DFT results

Compound, Symmetry, System, Method, Remark, Result
Sc₂Mn₄Al₃C₃, C2/c, -, r²SCAN, "metallic, and in good metals electrons carry most of the heat", bulk over shear modulus 1.03; longitudinal sound speed 7.48 km/s; transverse sound speed 4.86 km/s; mean sound speed 5.33 km/s; Debye temperature 684 K; minimum lattice thermal conductivity 1.8 W/(m K)
Ag₃NbTe₄, P4̄3m, for T = 300 K, r2SCAN+rVV10, -, median free path (heat carriers) 96 nm; median speed (heat carriers) 1.1 km/s; median lifetime (heat carriers) 72 ps
Ca₂AcSnN, P4/mmm, -, HSE, -, calculated band gap with spin-orbit coupling 0.00 eV
Sr₃ZnN₂O, P4/mmm, -, LDA, -, elastic constant C13 44.52 GPa; elastic constant C33 215.4 GPa; elastic constant C44 31.73 GPa; Poisson's ratio (Hill average) 0.266; longitudinal speed of sound in a polycrystal 5.509 km/s; transverse speed of sound in a polycrystal 3.113 km/s
La₂Pt₃ZnP₄, P4̄m2, -, r²SCAN, -, resistivity times mean free path along worst axis 65.3 ×10⁻¹⁶ Ω m²
PbAs₂O₆, P3̄1m, -, HSE, -, calculated band gap 4.03 eV
BaIn₈, I4/mmm, -, r²SCAN, -, width of hyperbolic range 0.00 eV; mean interband ε2 from 800 to 2500 nm 73
In₂C₃Te₃, P3m1, temperature: 300, HSE06+D3, -, lattice thermal conductivity in its best direction at 300 K by the Boltzmann equation in HSE06 85.52 W/(m K); mean lattice thermal conductivity with one isotope of each element at 300 K by the Boltzmann equation in HSE06 61.47 W/(m K); share of the heat-carrying phonons' scattering that is by four-phonon collisions at 300 K by the Boltzmann equation in HSE06 3.6 %; free path beyond which half of the heat is carried at 300 K by the Boltzmann equation in HSE06 133.3 nm; lattice thermal conductivity along a at 300 K by the Boltzmann equation in HSE06 85.52 W/(m K); lattice thermal conductivity along b at 300 K by the Boltzmann equation in HSE06 85.52 W/(m K)
Rb₂Cr₃Te₆, C2/m, -, r²SCAN, the magnetic order is undecided, largest atomic moment 3.15 μB; magnetisation 0.27 T; size of the spin polarisation at Fermi level 36 %; lead of parallel spins over the best other order 0.0 meV per magnetic atom
TlGa(SeO₄)₂, C2/m, -, r²SCAN, -, bulk over shear modulus 1.76; longitudinal sound speed 3.65 km/s; transverse sound speed 2.08 km/s; mean sound speed 2.31 km/s; Debye temperature 277 K; minimum lattice thermal conductivity 0.71 W/(m K)
NaSbF6, Fm-3m, "(100) surface, ending in F over NaSbF4", r²SCAN, -, outer atoms move out from slab middle (F) 0.04 Å
BaNi₂, P2₁/m, -, r2SCAN+rVV10, -, resistivity times mean free path along worst axis 71.0 ×10⁻¹⁶ Ω m²; spin polarisation of current 39 %
Sr3YS4, Cmmm, -, r2SCAN+rVV10, -, bulk modulus 65 GPa
TaNb2P3, I41md, -, MACE-MPA-0 (machine-learned potential), -, formation energy -0.94 eV/atom
Cu2Ag2Zn3, C2/m, -, r²SCAN, -, resistivity times mean free path along worst axis 10.2 ×10⁻¹⁶ Ω m²
W₃VS₇Te, P3m1, ferromagnetic (0001) planes stacked antiferromagnetically, rev-vdW-DF2, -, magnetic moment 0.00 μB/atom